Simulation summary

r2SCAN run on Zr2AlN MAX phase finished: volume of the conventional unit cell (8 atoms) = 131.2 Å³
r2SCAN run on SrCo3B2 [P6/mmm] finished: volume of the unit cell = 66.72 Å³, number of atoms in the cell = 6, volume per atom = 11.12 Å³
SOGGA run on CoPd3 [P4/mmm] finished: conventional cell volume = 53.89 Å³, number of formula units Z = 1
r2SCAN+rVV10 run on RbPb2LaBr8 [P2/m] finished: volume of the conventional unit cell (Z = 1) = 457.6 Å³
r2SCAN+rVV10 run on ZrSiGe2 [P-4m2] finished: volume of the conventional unit cell (Z = 1) = 99.81 Å³
BEEF-vdW run on W2Nb5 [R-3m] finished: unit cell volume (hexagonal axes) = 367.0 Å³, number of atoms in the cell = 21
r2SCAN+rVV10 run on Sr3Sc2O7 [I4/mmm] finished: cell volume = 343.8 Å³, number of atoms in the cell = 24
HSE06 run on RuPd3Pt2Si3 [Amm2] finished: unit cell volume = 254.8 Å³, number of formula units Z = 2
PBEsol run on Sr2PdAg [Fm-3m] finished: unit cell volume (Z = 4) = 419.1 Å³
r2SCAN run on GaTiN [P3m1] finished: unit-cell volume (9 atoms) = 115.7 Å³
PBE run on ZrGeSiO6 [P2] finished: unit cell volume (9 atoms) = 168.4 Å³, volume per atom = 18.71 Å³
PBE run on rock salt YBi [Fm-3m] finished: unit-cell volume (8 atoms) = 253.3 Å³, volume per atom = 31.66 Å³
PBEsol run on L11 PtCo [R-3m] finished: volume of the conventional unit cell (hexagonal axes, Z = 3) = 78.30 Å³
HSE06+D3 run on Y2Br2Cl [C2/m] finished: volume of the unit cell = 532.4 Å³, number of formula units Z = 4, volume per atom = 26.62 Å³
PBE run on Sb4Bi3I3 [C2/m] finished: conventional cell volume (20 atoms) = 757.9 Å³
rVV10 run on HgAsP [Cm] finished: volume of the unit cell = 156.6 Å³, number of formula units Z = 2, volume per atom = 26.10 Å³
HISS run on CuNiSn4 [R-3m] finished: conventional cell volume (hexagonal axes) = 374.4 Å³, number of atoms in the cell = 18, volume per atom = 20.80 Å³
vdW-DF2 run on SnPtS4 [C2/m] finished: cell volume V (12 atoms) = 285.4 Å³
MACE-MPA-0+D3(BJ) (machine-learned potential) run on wurtzite GaAs [P63mc] finished: cell volume V (Z = 2) = 91.77 Å³
PBEsol run on SnWO5 [I4mm] finished: volume of the conventional unit cell (Z = 2) = 261.6 Å³
PBE run on In2PSb [Cm] finished: unit-cell volume = 497.8 Å³, number of atoms in the cell = 16
r2SCAN run on Hg2CdSTe2 [I-4m2] finished: volume of the conventional unit cell (Z = 2) = 385.3 Å³
r2SCAN+rVV10 run on RbAuF6 [R-3] finished: unit cell volume (hexagonal axes) = 358.5 Å³, number of formula units Z = 3
PET-OMat-S (machine-learned potential) run on Ta6VFe [Pmmm] finished: cell volume V = 133.6 Å³, number of formula units Z = 1
HSE06+D3 run on Ga6Al2Se5S3 [P3m1] finished: conventional cell volume = 382.0 Å³, number of formula units Z = 1, volume per atom = 23.87 Å³
r2SCAN run on CaGaN [P4/nmm] finished: unit cell volume = 95.22 Å³, number of atoms in the cell = 6
r2SCAN run on ScRuAl [Pnma] finished: unit-cell volume (Z = 4) = 202.0 Å³
r2SCAN run on Pd5Al [Pnma] finished: unit cell volume = 350.9 Å³, number of formula units Z = 4, volume per atom = 14.62 Å³
r2SCAN run on Ti9N [C2/m] finished: unit cell volume (20 atoms) = 319.8 Å³, volume per atom = 15.99 Å³
r2SCAN+rVV10 run on RbYbFeSe3 [Cmcm] finished: unit cell volume = 665.5 Å³, number of formula units Z = 4
r2SCAN run on RaTeO4 [Pbcn] finished: cell volume V (24 atoms) = 433.7 Å³
SevenNet-0 (machine-learned potential) run on Pb3O4 [Pbam] finished: unit cell volume (Z = 2) = 252.1 Å³, volume per atom = 18.01 Å³